First-principles data

[r2SCAN meta-GGA] MgRu₅Al₆ [Immm]: minimum Ru–Al interatomic distance = 2.51 Å, minimum Mg–Al interatomic distance = 2.75 Å
[r2SCAN meta-GGA] Na₂PtIr₂Se₆ [C2/m]: minimum Ir–Se interatomic distance = 2.50 Å, minimum Pt–Se interatomic distance = 2.53 Å, minimum Na–Se interatomic distance = 3.00 Å
[r²SCAN+U] MnP₄O₁₂ [C2/c]: minimum P–O interatomic distance = 1.44 Å, minimum Mn–O interatomic distance = 1.88 Å
[r²SCAN+U] Rb₂PtNp₃O₁₂ [R-3m]: minimum Pt–O interatomic distance = 1.98 Å, minimum Np–O interatomic distance = 1.99 Å, minimum Rb–O interatomic distance = 3.29 Å
[r²SCAN+rVV10] Tl₅NbS₄Cl₂ [Amm2]: minimum Nb–S interatomic distance = 2.27 Å, minimum Tl–S interatomic distance = 3.03 Å, minimum Tl–Cl interatomic distance = 3.04 Å
[r2SCAN meta-GGA] Sc₄IrAu₃ [P4/mmm]: minimum Sc–Ir interatomic distance = 2.82 Å, minimum Sc–Au interatomic distance = 2.91 Å
[r²SCAN+U] KNa₂TiF₆ [P1]: minimum Ti–F interatomic distance = 1.95 Å, minimum Na–F interatomic distance = 2.19 Å, minimum K–F interatomic distance = 2.50 Å
[r2SCAN meta-GGA] NaTbP₄O₁₂ [P2₁/c]: minimum P–O interatomic distance = 1.48 Å, minimum Tb–O interatomic distance = 2.31 Å, minimum Na–O interatomic distance = 2.35 Å
[r2SCAN meta-GGA] Al₅C₃N [P6₃/mmc]: minimum Al–C interatomic distance = 1.92 Å, minimum Al–N interatomic distance = 1.92 Å
[r2SCAN meta-GGA] PtSnSe [P213]: minimum Pt–Se interatomic distance = 2.61 Å, minimum Pt–Sn interatomic distance = 2.64 Å
[r²SCAN+rVV10] Cs₂LiScSb₂ [Ibam]: minimum Sc–Sb interatomic distance = 2.87 Å, minimum Li–Sb interatomic distance = 2.99 Å, minimum Cs–Sb interatomic distance = 3.82 Å
[r²SCAN+rVV10] C₁₀H₁₈N₈O₁₄U [P-1]: minimum C–H interatomic distance = 1.08 Å, minimum O–N interatomic distance = 1.21 Å, minimum C–N interatomic distance = 1.33 Å, minimum U–O interatomic distance = 1.77 Å
[r²SCAN+U] BiCo₄O₈ [C2/m]: minimum Co–O interatomic distance = 1.85 Å, minimum Bi–O interatomic distance = 2.35 Å
[r2SCAN meta-GGA] Nb₆Mo₅Ru [Immm]: minimum Nb–Mo interatomic distance = 2.77 Å, minimum Nb–Ru interatomic distance = 2.78 Å
[r²SCAN+rVV10] Au₂GeTe₃ [Cmc2₁]: minimum Ge–Te interatomic distance = 2.60 Å, minimum Au–Te interatomic distance = 2.69 Å
[r2SCAN meta-GGA] Gd2H4Se [R-3m]: minimum Gd–H interatomic distance = 2.21 Å, minimum Gd–Se interatomic distance = 2.97 Å
[r²SCAN+rVV10] Al2SeSBr2 [Cm]: minimum Al–Br interatomic distance = 2.25 Å, minimum Al–S interatomic distance = 2.31 Å, minimum Al–Se interatomic distance = 2.41 Å
[r2SCAN meta-GGA] Sr₃In₄ [Immm]: smallest indium–indium separation d_min = 2.86 Å, minimum Sr–In interatomic distance = 3.45 Å
[r2SCAN meta-GGA] Ag₃Au₄Al₂ [C2/m]: smallest silver–silver separation d_min = 2.63 Å, minimum Au–Al interatomic distance = 2.64 Å, minimum Ag–Au interatomic distance = 2.81 Å
[r2SCAN meta-GGA] Mg₂ZnGa [P4/mmm]: minimum Mg–Ga interatomic distance = 2.91 Å, minimum Mg–Zn interatomic distance = 2.91 Å
[r2SCAN meta-GGA] Ba₂Pd₆CuP [R-3m]: minimum Pd–P interatomic distance = 2.36 Å, minimum Pd–Cu interatomic distance = 2.48 Å, minimum Ba–Pd interatomic distance = 3.16 Å
[r2SCAN meta-GGA] Ca2PdSnO6 [P21/c]: minimum Pd–O interatomic distance = 2.01 Å, minimum Sn–O interatomic distance = 2.05 Å, minimum Ca–O interatomic distance = 2.31 Å
[r²SCAN+rVV10] Sr₃Ga₂Sb₄ [C2/c]: minimum Ga–Sb interatomic distance = 2.65 Å, minimum Sr–Sb interatomic distance = 3.24 Å
[r2SCAN meta-GGA] Cu₅GaAl₂ [I4/mmm]: minimum Cu–Al interatomic distance = 2.51 Å, smallest copper–copper separation d_min = 2.53 Å, minimum Cu–Ga interatomic distance = 2.53 Å
[r2SCAN meta-GGA] PrVO4 [P21/c]: minimum V–O interatomic distance = 1.69 Å, minimum Pr–O interatomic distance = 2.47 Å
[r2SCAN meta-GGA] K₂Nb₃O₅Cl₇ [C2/c]: minimum Nb–O interatomic distance = 1.78 Å, minimum Nb–Cl interatomic distance = 2.40 Å, minimum K–Cl interatomic distance = 3.21 Å
[r2SCAN meta-GGA] YNi4Pt [F-43m]: smallest nickel–nickel separation d_min = 2.39 Å, minimum Ni–Pt interatomic distance = 2.85 Å, minimum Y–Ni interatomic distance = 2.85 Å
[r2SCAN meta-GGA] PtSnTe [P2₁3]: minimum Pt–Sn interatomic distance = 2.69 Å, minimum Pt–Te interatomic distance = 2.73 Å
[r²SCAN+rVV10] BiZnO₂F [P2₁/m]: minimum Zn–F interatomic distance = 1.93 Å, minimum Zn–O interatomic distance = 2.01 Å, minimum Bi–O interatomic distance = 2.10 Å
[r2SCAN meta-GGA] BaSrF₄ [I4₁/amd]: minimum Sr–F interatomic distance = 2.54 Å, minimum Ba–F interatomic distance = 2.65 Å
[r2SCAN meta-GGA] YSc₅Mg₄ [P4/mmm]: minimum Sc–Mg interatomic distance = 3.11 Å, minimum Y–Sc interatomic distance = 3.43 Å
[r2SCAN meta-GGA] Ca₂Pt₂Ge [C2/c]: minimum Pt–Ge interatomic distance = 2.54 Å, minimum Ca–Pt interatomic distance = 3.03 Å